Compound, Symmetry, System, Theory, Remark, Result, experimental value
InTaO3 (010) surface, C2/m, film thickness 8.3 Å, GGA-PBEsol, -, conduction band minimum below the vacuum level 2.99 eV, -
monoclinic HfO2, P21/c, Ba on Hf's site next to Sr on Hf's site, r²SCAN, -, "binding energy ((Ba_{Hf}–Sr_{Hf})′′′′ formed from Ba_{Hf}′′ + Sr_{Hf}′′, energy cost of separating the pair) -0.29 eV", -
TaNb6Ge, R-3m, -, r²SCAN, -, Im ε_inter at ħω = 3 eV 18; Im ε_inter at ħω = 5 eV 18, -
LaScNi2Si4, Amm2, -, r²SCAN, -, worst-axis ρ0λ 23.4 ×10⁻¹⁶ Ω m², -
Y5Cu2Ga, I4/mcm, -, r²SCAN, -, ħω_p 2.33 eV; RMS Fermi velocity 2.05 ×10⁵ m/s; product of resistivity and mean free path 20.0 ×10⁻¹⁶ Ω m²; lowest Drude plasma frequency 2.24 eV; largest intraband plasma frequency 2.38 eV; electrical resistivity times electron mean free path (ρ·λ) for transport along the best axis 19.1 ×10⁻¹⁶ Ω m², -
GaSn2Bi, I-42d, -, r²SCAN+rVV10, -, average volume per atom 33.4 Å^3/atom, -
Sr3(BO3)P, P63/mmc, oxygen-on-phosphorus antisite defect (OP), DD-RSH-CAM, -, (0/+) charge transition level above the VBM 2.06 eV; donor ionization energy (0/+) 1.50 eV; acceptor ionization energy (−/0) 2.88 eV; (−/0) charge transition level below the CBM 0.68 eV, -
SrPt2In7, I4/mmm, -, r²SCAN, -, C_abs/V of a small sphere in water (400–700 nm) 15 μm²/μm³; C_abs/V of a small sphere in water (700–1350 nm) 4.3 μm²/μm³, -
MgYPdRh, F-43m, -, PET-OMAD-S (machine-learned potential), without LO-TO splitting, highest-frequency Γ mode without LO–TO splitting 253 cm-1, -
Ba3ZrV2O9, C2, -, r²SCAN+U shifted to the HSE06 gap, -, refractive index n (λ → ∞) 2.23; electronic part of the relative permittivity (εel) 4.99; RI at 589 nm 2.35; static electronic birefringence 0.039; Δn at 589 nm 0.105; direct optical absorption onset E_onset at 1 μm⁻¹ 2.95 eV, -
Sc4Cu2AgAl, R-3m, -, r²SCAN, "metallic, and in good metals electrons carry most of the heat", bulk-to-shear modulus ratio 2.31; longitudinal sound velocity 5.32 km s⁻¹; sound velocity vT (shear mode) 2.79 km s⁻¹; mean sound speed 3.12 km s⁻¹; Debye temperature 352 K; minimum lattice contribution to the thermal conductivity 0.87 W/(m·K), -
CrB-type ThRh, -, -, PBEsol+SOC, -, Eliashberg coupling constant λ 0.36; percentage of the electron-phonon coupling constant λ from the three lowest branches 54 %; superconducting transition temperature 0.00 K; superconducting critical temperature Tc (anisotropic calculation) 0.00 K; electronic heat capacity coefficient renormalised by electron-phonon coupling 4.0 mJ/(K² mol of formula units); spin-summed Fermi-level DOS 0.62 per eV per atom, superconducting temperature = 0.36 K (B_f)
ordered Mg0.75Zn0.25O, P4/mmm, "zinc vacancy defect (VZn), at the chemical potential limit most favorable to the defect", r²SCAN with HSE06 band edges, further charges may be stable, energy of formation for net charge +2 with the electron chemical potential at the VBM 4.28 eV; energy of formation for net charge -1 with the electron chemical potential at the VBM 3.78 eV; energy of formation for net charge -2 with the electron chemical potential at the VBM 4.78 eV, -
Zr4CN3, P2/m, -, GGA-PBEsol, without LO-TO splitting, highest-frequency Γ mode without LO–TO splitting 690 cm-1, -
ordered Zr0.5Ti1.5Bi, C2/m, -, r²SCAN, -, DOS(EF) (with SOC) 0.50 per eV per atom, -
ordered Mg0.5Zn0.5Au, P63/mmc, -, r²SCAN, -, Zn quadrupolar coupling magnitude 22.3 MHz; highest Zn NQR frequency 6.68 MHz, -